First-principles data

Compound  Symmetry  Theory  σ/τ (undoped, 900 K) [×10¹⁸ per Ω m s]
Zn2SnSiP4  I-4  HSE06 + spin-orbit coupling  4.5e-05